We ran HSE06 + spin-orbit coupling on electrons in Bi4Ge3O12 (I-43d) and found that its thermoelectric power (TEP) at 300 K with doping of 1e+18 per cubic centimetre is -679 μV K⁻¹, its thermoelectric power (TEP) at 300 K with doping of 1e+19 per cubic centimetre is -480 μV K⁻¹, its thermoelectric power (TEP) at 300 K with doping of 1e+20 per cubic centimetre is -281 μV K⁻¹ and its thermoelectric power (TEP) at 300 K with doping of 1e+21 per cubic centimetre is -80 μV K⁻¹.
We ran r2SCAN+rVV10 on the (110) surface plane of Ag$_{2}$SnTeSe$_{2}$ (Cmc2$_{1}$) (terminated by AgSnTeSe over Ag, from the bulk band edges) and found that its VBM depth below vacuum is 5.28 eV.
When Mn$_{3}$CrSe$_{8}$ (R$\bar{3}$m) is calculated with r2SCAN+rVV10, the Bader volume averaged over Mn sites is 10.1 Å³, the Bader volume averaged over Cr sites is 10.2 Å³ and the Bader volume averaged over Se sites is 27.0 Å³.
When a free-standing 2D crystal of Ge$_{2}$ZrF$_{8}$ (C2/m) (3 layers) is calculated with r2SCAN+rVV10, the cleavage energy is 0.24 J/m^2.
We ran r2SCAN on tetragonal HgO and found that its absorption cross section per unit volume of a small sphere in water from 400 to 700 nm is 11 μm²/μm³ and its absorption cross section per unit volume of a small sphere in water from 700 to 1350 nm is 2.4 μm²/μm³.
When CmOBr (P4/nmm) is calculated with r2SCAN+rVV10, the separation of the two highest valence bands in the VBM spin channel is 0.47 eV.
We ran PBEsol on monoclinic LaScTa₂O₈ (C2) (-2% equibiaxial strain in (100)) and found that its lowest zone-centre optic mode frequency (negative when imaginary) is 84.58 1/cm, its mean clamped-ion dielectric constant is 5.157 and its directionally averaged long-wavelength refractive index is 2.271.
We ran r2SCAN with HSE06 band edges on the N self-interstitial in Ca$_{2}$ZnN$_{2}$ (I4/mmm) (in the growth that favours it most) and found that its defect formation energy with E$_{F}$ halfway between the VBM and CBM is 2.86 eV.
We ran r2SCAN on YAuGa3 (I-4m2) and found that its mean atomic volume is 18.9 Å^3/atom.
We ran PET-OMAD-S (machine-learned potential) on a neutral Pt vacancy (5-fold site) in Sr$_{2}$Pt$_{3}$Ga$_{4}$Sn (P$\bar{4}$m2) (30-atom cell, from the pure elements) and found that its defect formation energy is 1.91 eV.
We ran r2SCAN+rVV10 on BaSr$_{2}$S$_{3}$ (Immm) and found that its m$_{e}$*[100] is 0.41 mₑ, its electron effective mass along [001] is 0.43 mₑ and its electron effective mass along b is 0.46 mₑ.
We ran r2SCAN on Ca$_{3}$Zn$_{2}$Sn (Cmmm) and found that its electronic density of states N(E$_{F}$) with SO coupling is 0.54 per eV per atom.
When KLiZnGeAs$_{4}$ (I$\bar{4}$) is calculated with r2SCAN+rVV10, the ΔH$_{f}$ is -0.38 eV atom⁻¹.
We ran r2SCAN on Hf4C2Te (R-3m) and found that its CIELAB lightness L* is 69, its a* value is 5, its b* value is 7 and its chroma (C*$_{ab}$) is 9.
We ran r2SCAN+U on Ba₂CoTaO₆ (I4/mmm) and found that its ΔH$_{f}$ is -2.83 eV atom⁻¹.
We ran r2SCAN+U on SrU(BO$_{3}$)$_{2}$ (R$\bar{3}$) and found that its m*$_{DOS}$ (electrons) is 10 mₑ, its N$_{C}$ (300 K) is 7.9e+20 cm⁻³, its E(next same-spin CB) − E(lowest CB) is 0.02 eV, its spin splitting between the conduction band edges is 0.81 eV, its density of states effective mass of holes is 23 mₑ and its effective density of states in the valence band at 300 K is 2.7e+21 cm⁻³.
When In$_{3}$Ga$_{4}$P$_{6}$As (Cm) (-1.5% biaxial strain in the (100) plane) is calculated with HSE06, the calculated VBM–CBM gap is 1.87 eV.
We ran r2SCAN on K₃ZnB₅O₁₀ (P2₁/c) and found that its mean net atomic charge of K from Bader analysis is 0.88 e, its mean net atomic charge of Zn from Bader analysis is 1.36 e, its mean net atomic charge of B from Bader analysis is 2.41 e and its mean net atomic charge of O from Bader analysis is -1.60 e.
We ran r2SCAN on VMnPtGa (F$\bar{4}$3m) and found that its unscreened intraband plasma energy is 4.61 eV, its lowest plasmon energy ħω_pl is 1.06 eV, its width of the transparency window above the plasmon is 0.00 eV, its total solar absorptance of an opaque surface is 51 %, its fraction of daylight transmitted by a 10-nm-thick film is 21 % and its average interband contribution to Im(ε) in the 800–2500 nm range is 6.5.
We ran PET-MAD-S 1.6 (machine-learned potential) on ScPt$_{2}$Zn$_{2}$Ga$_{2}$ (R$\bar{3}$m) and found that its ΔH$_{f}$ is -0.75 eV atom⁻¹.
When Zr$_{5}$GaCdIn (Ima2) is calculated with PET-OMat-S (machine-learned potential), the ΔH$_{f}$ is -0.27 eV atom⁻¹.
We ran r2SCAN+rVV10 with HSE06 band edges on hexagonal GaN(10$\bar{1}$0)/rock-salt CdO(100) and found that its E$_{v}$(film) - E$_{v}$(substrate) is 1.14 eV and its E$_{c}$(film) - E$_{c}$(substrate) is 3.46 eV.
We ran r2SCAN on Sc$_{7}$Si$_{2}$Te$_{2}$ (Imm2) and found that its shortest Sc–Si bond length is 2.70 Å and its shortest Sc–Te bond length is 2.85 Å.
When Na$_{6}$LaSb$_{3}$ (R$\bar{3}$m) is calculated with HSE06, the calculated lowest direct bandgap is 1.52 eV, the mass density is 3.92 g cm⁻³ and the ΔE vs. competing phases is 48 meV atom⁻¹.
When Mo$_{6}$ZnSi (Pm$\bar{3}$) is calculated with HSE06, the calculated VBM–CBM gap is 0.00 eV.
We ran TM on SrBaNI (P-3m1) and found that its ΔH$_{f}$ is -1.23 eV atom⁻¹.
We ran PET-OMat-S (machine-learned potential) on TiMoNiRu$_{5}$ (Pmm2) and found that its bulk modulus B is 243 GPa.
When Mg$_{2}$Au$_{3}$Sb (P$\bar{3}$m1) is calculated with PET-MAD-S 1.6 (machine-learned potential), the bulk modulus B is 74 GPa.
When KLiGaI$_{3}$ (P2$_{1}$/m) is calculated with r2SCAN+rVV10, the n(K 3p) per atom summed over filled states is 6.0, the barycentre of the filled part of the K 3p band referenced to the valence band edge E$_{v}$ is -13.60 eV, the n(Ga 4s) per atom summed over filled states is 2.0, the barycentre of the filled part of the Ga 4s band referenced to the valence band edge E$_{v}$ is -3.22 eV, the n(Ga 4p) per atom summed over filled states is 1.1 and the n(I 5p) per atom summed over filled states is 5.5.
We ran HSE06 on rock-salt SmBi and found that its n$_{i}$ at 300 K is 4e+20 cm⁻³, its n$_{i}$ at 600 K is 4.1e+20 cm⁻³ and its n$_{i}$ at 900 K is 4.3e+20 cm⁻³.
We ran HSE06 on Li$_{3}$Mn$_{2}$Br$_{8}$ (C2/m) and found that its magnitude of the largest Mn magnetic moment within atomic spheres is 4.26 μ_B.
When KMnCl4 (C2/c) is calculated with r2SCAN+U+rVV10, the antiferromagnetic ordering temperature is 18 K, the mean-field transition temperature T$_{MF}$ is 37 K, the Weiss temperature is -26 K, the spin-wave bandwidth is 5.4 meV, the maximum spin wave speed c$_{max}$ is 2.1 km/s and the minimum magnon velocity v$_{min}$ is 0.99 km/s.